Computed values

r2SCAN run on rhombohedral Sr₆ScAl(BO₃)₆ in R3̄ finished: Fröhlich α (electrons) = 17.0, hole Fröhlich coupling constant = 13.8, mean polar LO phonon energy = 60 meV
r2SCAN run on tetragonal ZnIn₂S₄ (zinc thioindate) in P4̄2m finished: electron effective mass for density of states calculations = 0.21 m₀, 300 K effective density of conduction-band states N_C = 2.4e+18 cm^-3, energy offset of the second conduction band from the first = 1.36 eV, valence-band hole effective mass = 1.0 m₀, effective hole mass for density of states calculations = 2.2 m₀, effective density of states at the valence band edge at 300 K = 8.4e+19 cm^-3
MACE-MPA-0 (machine-learned potential) run on rhombohedral MgZn₂In₂O₆ in R3m (remark: without LO-TO splitting) finished: highest phonon wavenumber at q = 0 (without LO–TO splitting) = 653 cm-1
r2SCAN run on monoclinic Li₃Gd(BO₃)₂ in P2₁/c, at 300 K finished: intragrain lattice thermal conductivity along a for a grain size of 100 nm = 2.7 W m⁻¹ K⁻¹, lattice thermal conductivity along the b axis within a single 100 nm grain = 2.1 W m⁻¹ K⁻¹, single-grain lattice thermal conductivity κ_l (c axis, 100 nm grain) = 2.2 W m⁻¹ K⁻¹
r2SCAN0 run on trigonal Sr₅PbTe₆ in P3̄1m finished: calculated direct gap E_g,dir = 3.846 eV
r2SCAN run on orthorhombic TiTa₆W₅ in Immm finished: cell volume per atom = 16.9 Å^3/atom
r2SCAN run on Mg6Rh2Pt in P42/mnm finished: reflectivity for light of wavelength 450 nm = 51 %, reflectivity for light of wavelength 550 nm = 53 %, reflectivity for light of wavelength 633 nm = 57 %, reflectivity for light of wavelength 650 nm = 58 %
r2SCAN run on MgIr2Al in P4/mmm finished: ρλ along the worst axis = 10.4 ×10⁻¹⁶ Ω m²
r2SCAN run on monoclinic PdMoO₄ in P2/c finished: calculated band gap = 0.00 eV
r2SCAN run on orthorhombic CrCoSi in Pnma, (101) facet, outermost layer CrSi, subsurface Cr, from the bulk band edges finished: surface electron affinity (EA) = 4.06 eV
r2SCAN+rVV10 with HSE06 band edges run on trigonal RbMgAsI₆ in P312, H interstitial defect (Hᵢ) finished: emission FWHM at 300 K for electron capture in charge state 0 = 0.55 eV
r2SCAN with HSE06's shift run on glassy Ga₀.₅Sn₀.₅O₁.₇₅ (remark: a learned potential made the glass) finished: calculated Tauc gap = 2.586 eV, refractive index at 633 nm = 2.005
Boltzmann equation in r2SCAN+rVV10, with Zn's mass set to 9 run on Zn4GeTe5 in P3m1, temperature: 300, mass of: Zn, mass: 9.0 finished: directionally averaged κ_L at 300 K from the r2SCAN phonon BTE with one element's mass altered = 4.71 W m⁻¹ K⁻¹, lattice thermal conductivity along the most conductive direction at 300 K (BTE, r2SCAN, atomic mass of one element changed) = 5.85 W m⁻¹ K⁻¹, minimum over directions of the lattice thermal conductivity κ_l at 300 K from r2SCAN Boltzmann transport with mass substitution on one element = 2.43 W m⁻¹ K⁻¹, ratio of κ_ph along the most conductive direction to that along the least conductive at 300 K with one element assigned a different mass (Boltzmann transport, r²SCAN meta-GGA) = 2.41, mean phonon thermal conductivity of the isotopically pure crystal at 300 K from the Boltzmann transport equation in r2SCAN, with the mass of one element altered = 4.90 W m⁻¹ K⁻¹, average frequency-normalised phonon broadening at 300 K from Boltzmann transport in r2SCAN with a modified mass for one element = 1.60 %
r2SCAN run on La2PdAg in P21/m finished: C44 = 13.5 GPa, C55 = 10.7 GPa, C66 = 16.3 GPa, C15 = 2.6 GPa, C25 = 2.5 GPa, C35 = -2.2 GPa
r2SCAN run on MgTi4S8 in R-3m finished: C11 = 144 GPa, C12 = 22.1 GPa, C13 = 22.0 GPa, C33 = 71.5 GPa, C44 = 24.0 GPa, C14 = -4.5 GPa
HSE06 run on glassy O-In-Ga-Zn (14.3 at.% In, 14.3 at.% Ga and 14.3 at.% Zn, balance O), O vacancy (V_O) (remark: this method failed its lab check; a learned potential made the glass; only 4 of 12 sites gave a value) finished: standard deviation of the (+2/+1) charge transition level above the VBM across sites = 0.27 eV, standard deviation of the (+1/0) charge transition level above the VBM across sites = 0.10 eV